At the r2SCAN level, La4Pt3Au in Pmm2 shows a bulk elastic modulus of 84 GPa.

At the r2SCAN level, LiAgGeO2 in Cm shows a net spin moment of 0.00 μB per atom.

At the LDA (VWN) level, intermetallic Ti3RuCu4 in P4/mmm shows a computed Eg of 0.00 eV.

At the r2SCAN level, Cs3LaNb2O8 in P-3m1 shows a Vzz at the La nucleus of -2.46 ×10²¹ V/m², a La quadrupolar asymmetry parameter ηQ of 0.00, a magnitude of CQ(La) of 12.3 MHz, a frequency of the uppermost La NQR line of 2.63 MHz, a Vzz at the Nb nucleus of -1.05 ×10²¹ V/m² and a Nb quadrupolar asymmetry parameter ηQ of 0.00.

At the HSE12s level, the (101) surface of Co2CuAl3 in P4/mmm (8.1 Å film) shows a degree of spin polarisation around EF of 6.33 % and a highest spin magnetic moment among all atomic sites of 1.858 μB.

At the r2SCAN level, the potassium copper selenide KCu2Se2 in I4/mmm shows a bare intraband plasma frequency ħω_p of 2.65 eV, a minimum principal-axis bare plasma energy ħω_p,min of 1.20 eV, an energy of the lowest plasmon mode of 1.53 eV, an above-plasmon transparency window width of 0.43 eV, a solar energy absorption of an opaque layer of 68 % and a visible light transmission (VLT) through a 10 nm film of 76 %.

At the AM05 level, InGa5AsSb5 in P3m1 (+2.4% uniaxial strain along [0001]) shows a cell volume per atom of 29.2 Å³ per atom.

According to r2SCAN, Ta3MoN2 in P3m1 (+1.5% biaxial strain in the (0001) plane) has a strain perpendicular to the (0001) plane of -1.656 %.

According to r2SCAN, the potassium sodium chromium oxide K3NaCr2O8 in C2/c has a ΔEf of -2.14 eV atom⁻¹.

According to r2SCAN, the scandium hafnium zirconium arsenide Sc2HfZrAs4 in P2/m has a C11 of 195 GPa, a C12 of 55.4 GPa, a C13 of 76.9 GPa, a C22 of 196 GPa, a C23 of 77.3 GPa and a C33 of 173 GPa.

At the r2SCAN+D3(BJ) level, the neutral point defect P_i in ZnP2O4H4 in Pmma (44-atom cell) shows a maximum host-atom displacement of 1.476 Å.

At the PBE0 level, the B_Si-V_O complex in HfSiO4 (hafnium orthosilicate) in I41/amd (remark: B_Si–v_O(-4) has rearranged away from the named sites; some electrons of B_Si–v_O(-4) may be the host's own; B_Si–v_O(-4) may not be converged) shows a (-1/-4) level relative to the valence band maximum of 7.11 eV.

At the r2SCAN level, SrMgPt2Ga4 in Amm2 shows a magnitude of CQ(Mg) of 8.25 MHz and a frequency of the uppermost Mg NQR line of 2.19 MHz.

At the r2SCAN level, CaIrGaSn in C2/m shows a ΔEf of -0.65 eV atom⁻¹.

At the r2SCAN+rVV10 level, KNdSiS4 in P21 shows a maximum phonon frequency of 597 1/cm, an ωLO,max at Γ of 596 1/cm, an average phonon frequency of 224 1/cm, a Debye temperature from the first moment of the phonon density of states of 431 K, a maximum phonon gap of 99 1/cm and a zero-point energy correction of 41.8 meV atom⁻¹.

According to HSE06, the sodium scandium carbide NaSc7C6 in P1 (middle pair) (remark: doubtful: it includes the strain energy of another functional's geometry) has a pair interaction energy E_int (negative values indicate attraction) of -0.204 eV.

According to r2SCAN, Mn in dilute solid solution in Ta2N (tantalum heminitride) in P-31m (remark: it replaces Ta) has an E_sol at the solubility limit of 0.92 eV, a volume change of -1.8 Å³ per solute atom and a μ_solute of 3.4 μB.

At the r2SCAN level, the barium gold aluminum silicide Ba2AuAl4Si3 in P-4m2 shows a Fermi-level density of states of 0.27 per eV per atom.

At the r2SCAN+rVV10 shifted to the HSE06 gap level, the cesium barium lead chloride Cs3BaPb2Cl9 in P-3m1 shows a refractive index at 589 nm (E ⊥ c) of 1.80 and a n (E ∥ c, λ = 589 nm) of 1.81.

At the r2SCAN level, ZnInGaSeS3 in P1 shows a RI for light linearly polarised in the direction θ = 85° (from z), φ = −142° (from x) of 2.379, a RI for light linearly polarised in the direction θ = 43° (from z), φ = 123° (from x) of 2.396 and a RI for light linearly polarised in the direction θ = 48° (from z), φ = −48° (from x) of 2.406.

According to HSE06+BSE, alpha-cristobalite germanium oxide has a binding energy of the lowest zero-momentum exciton of 0.880 eV and a BSE refractive index at 589 nm of 1.774. In experiments on GeO2 (amorphous), the refractive index is 1.61 (at 587.1 nm).

At the PBEsol level, Pd substituting for Sn in SnS2 in I41/amd (1 in 8) shows a ΔE_sub of 0.40 eV.

At the r2SCAN level, the (0001) facet of lithium yttrium copper phosphide LiYCu2P2 in P-3m1 (terminated by a half-occupied layer of Li, with Cu beneath) shows an E_surf of 0.58 J m⁻².

According to DD-r2SCANH, Al2(N3)3N in R-3m has a computed Eg of 5.74 eV.